Formula & Space group & Method & Remark & Result & measured \\
\hline
Zn2InSbO6 & R3 & DFT-HSE06 & - & theoretical minimum direct energy gap 3.09 eV & - \\
Li$_6$CrO$_5$Br & I$\bar{4}$m2 & DFT-HSE06 & - & theoretical minimum direct energy gap 2.46 eV & - \\
PrNdCl$_3$ & C2/m & DFT-HSE06 & 4f levels left out & theoretical minimum direct energy gap 1.09 eV & - \\
double perovskite Sr$_2$CaTeO$_6$ & - & DFT-HSE06 & - & theoretical minimum direct energy gap 5.48 eV & - \\
SnS2 & R-3m & DFT-HSE06 & - & theoretical minimum direct energy gap 2.50 eV; theoretical E$_{gap}$ with SO coupling 2.26 eV; theoretical direct gap E$_g$,dir with spin-orbit coupling included 2.51 eV & SnS2 (CdI2 type (C6), P-3m1): smallest direct gap 2.88 eV (direct transition, optical absorption); SnS2 (P-3m1): band gap 2.2 eV (298 K, direct) \\
Cs$_3$Np$_2$OCl$_{10}$ & I4/mmm & DFT-HSE06 & - & theoretical minimum direct energy gap 1.13 eV & - \\
Ca$_{12}$PtV$_7$O$_{32}$ & P1 & DFT-HSE06 & - & theoretical minimum direct energy gap 2.06 eV & - \\
Rb2MnF5 & P4/mmm & GW (G₀W₀@r2SCAN) & - & theoretical minimum direct energy gap 5.57 eV; theoretical E$_{gap}$ with SO coupling 5.57 eV; spectral weight of the quasiparticle peak at the VBM 0.76; quasiparticle renormalization factor Z at the CBM 0.76 & - \\
CsYSe$_3$O$_8$ & P$\bar{1}$ & DFT-r2SCAN & - & theoretical minimum direct energy gap 4.32 eV & - \\
Sr$_2$BiInTe$_5$ & Cmc2$_1$ & DFT-HSE06 & - & theoretical minimum direct energy gap 1.47 eV; theoretical E$_{gap}$ with SO coupling 1.11 eV; theoretical direct gap E$_g$,dir with spin-orbit coupling included 1.14 eV & - \\
ordered Mg$_{0.6}$Cd$_{0.4}$O & P2$_1$/m & DFT-r2SCAN & - & theoretical minimum direct energy gap 0.16 eV & - \\
CsBe$_2$SbBr$_8$ & R$\bar{3}$ & DFT-HSE06 & - & theoretical minimum direct energy gap 3.61 eV; theoretical E$_{gap}$ with SO coupling 3.21 eV; theoretical direct gap E$_g$,dir with spin-orbit coupling included 3.27 eV & - \\